Compound; Symmetry; Method; Total magnetization [μB per formula unit]
Sc2Mg2Co; I4/mmm; r2SCAN; 0.00
tetragonal NiGe (nickel germanide); P4/nmm; PBEsol; 0.00